Calculated properties

compound & space group & case & functional & remark & result & experiment \\
\hline
monoclinic Ca$_{2}$Pd$_{2}$In(1 1 $\bar{1}$) & C2/c & In-terminated, with Ca beneath & r²SCAN & - & surface energy γ 0.92 J/m2 & - \\
trigonal BaSnRuO$_{6}$ & P$\bar{3}$1c & Ru-99 Mossbauer data & r²SCAN & - & Ru Mössbauer shift δ (w.r.t. Ru metal) 0.31 mm/s; nuclear quadrupole coupling constant of ruthenium -1.03 mm/s; V$_{zz}$(Ru) -13.3 ×10²¹ V/m²; asymmetry parameter of the electric field gradient at Ru 0.09 & - \\
Y3PdPt2InSn2 & Amm2 & - & r²SCAN & - & Y 4d PDOS at E$_{F}$ (states/eV/Y atom) 0.45; Pd 4d PDOS at E$_{F}$ (states/eV/Pd atom) 0.13; Pt 5d PDOS at E$_{F}$ (states/eV/Pt atom) 0.15; In 5s PDOS at E$_{F}$ (states/eV/In atom) 0.027; In 5p PDOS at E$_{F}$ (states/eV/In atom) 0.28; Sn 5s PDOS at E$_{F}$ (states/eV/Sn atom) 0.029 & - \\
monoclinic K$_{2}$ZnPbO$_{4}$ & P2/m & - & GGA-PBEsol & - & m$_{h}$* (harmonic average over directions) 1.335 m_e; Hill shear modulus 38.73 GPa; Hill Young's modulus E$_{H}$ 101.5 GPa; Poisson's ratio (Voigt–Reuss–Hill average) 0.310; polycrystalline P-wave velocity 4.809 km/s & - \\
Ge3O4 & P42/mbc & at 300 K & r²SCAN & - & upper cut-off frequency enclosing 50% of the integrated spectral thermal conductivity κ(ω) 52 1/cm; upper cut-off frequency enclosing 90% of the integrated spectral thermal conductivity κ(ω) 174 1/cm & - \\
rhombohedral K$_{2}$NiPt$_{3}$O$_{6}$ & R$\bar{3}$m & - & r2SCAN+U & - & magnetic moment at the Ni site 1.68 μ_B; magnetic moment at the Pt site 0.37 μ_B; magnetic moment at the O site 0.12 μ_B & - \\
monoclinic PdBiSb & P2$_{1}$/m & - & r2SCAN+rVV10 & - & V/N 25.0 Å^3/atom & - \\
VHfS3Se & P3m1 & - & r2SCAN+D3(BJ) & - & formation energy from the elements -1.39 eV per atom & - \\
YNiAl3 & Pnma & - & r²SCAN & - & phonon energy at 50% accumulation of the 77 K electrical resistivity 17 meV & - \\
double perovskite Ba$_{2}$CdReO$_{6}$ & - & - & HSE & - & calculated minimum direct energy gap 1.40 eV & - \\
rhombohedral Sc$_{2}$InGa$_{2}$N$_{5}$ & R$\bar{3}$m & - & HSE & - & calculated largest eigenvalue gap in the neighborhood of the Fermi level 2.088 eV; calculated energy gap between occupied and unoccupied states 2.088 eV & - \\
beta-gold monoselenide & - & - & HSE & - & calculated minimum direct energy gap 1.33 eV; calculated electronic band gap E$_{g}$ with SOC included 0.14 eV; calculated minimum direct band gap with spin-orbit coupling 1.34 eV & band gap = 0.6 eV (α, bulk) \\
rhombohedral Sr$_{3}$ZnPtO$_{6}$ & R$\bar{3}$c & - & r²SCAN & - & electron DOS effective mass 21 m_e; N$_{c}$ at 300 K 2.5e+21 cm^-3; spacing of the two lowest CBs 0.00 eV; effective mass of holes 2.2 m_e; m*$_{DOS}$,h 4.8 m_e; N$_{v}$ at 300 K 2.6e+20 cm^-3 & - \\
monoclinic Rb$_{2}$NaNpCl$_{6}$ & P2$_{1}$/c & - & r2SCAN+rVV10 & - & ΔE$_{hull}$ 32 meV/atom; cohesive energy per atom 3.92 eV per atom; ρ$_{calc}$ 3.55 g cm⁻³; energy of formation including the spin-orbit interaction -2.341 eV per atom & - \\
RhF4 & Fdd2 & - & r²SCAN & - & total magnetic moment per atom 0.20 μB/atom & - \\
tetragonal BaLa$_{2}$S$_{4}$ & I$\bar{4}$2d & at 300 K & r2SCAN+rVV10 & - & frequency below which phonons contribute 50% of κ$_{L}$ in 100 nm grains 50 1/cm; frequency below which phonons contribute 90% of κ$_{L}$ in 100 nm grains 116 1/cm & - \\
orthorhombic Ca(N$_{3}$)$_{2}$ (calcium diazide) & Fddd & at 300 K & r²SCAN & - & constant-volume volumetric heat capacity ρc_v 2.10 MJ/(m³ K) & - \\
titanium(0001)–monolayer bismuth selenide interface & - & - & r2SCAN+rVV10 & the sheet didn't stay whole & unrelaxed work of separation W$_{sep}$ 5.36 J/m2; interlayer distance 1.84 angstrom; contact work function 4.46 eV; change in vacuum level upon adsorption of the 2D material 0.455 eV & - \\
hexagonal CeAuIn & P$\bar{6}$2m & - & r²SCAN & - & ρλ along the worst axis 46.9 ×10⁻¹⁶ Ω m²; spin polarisation of the current -13 % & - \\
rhombohedral MgSc$_{2}$MoO$_{6}$ & R3 & - & r²SCAN & - & ρ$_{calc}$ 4.50 g cm⁻³; E$_{compound}$ − E$_{competing}$ phases 123 meV/atom; cohesive energy per atom 6.30 eV per atom & - \\
orthorhombic Sc$_{5}$Cu$_{2}$Al$_{4}$ & Pbam & - & r²SCAN & - & R at λ = 450 nm 52 %; R at λ = 550 nm 56 %; R at λ = 633 nm 56 %; R at λ = 650 nm 56 % & - \\
ZnO & - & Si migration by the interstitial mechanism, wurtzite, charge +4 & r²SCAN & this method missed its lab check & diffusion barrier in the (0 0 1) plane 2.39 eV & - \\
orthorhombic Zr$_{4}$C$_{3}$O & Cmmm & - & r²SCAN & - & formation energy from the elements -1.53 eV per atom & - \\
Sr$_{3}$V$_{0.75}$Ti$_{1.25}$O$_{7}$ & I4/mmm & statistically disordered mixed crystal & r2SCAN+U & - & V/N 12.8 Å^3/atom & - \\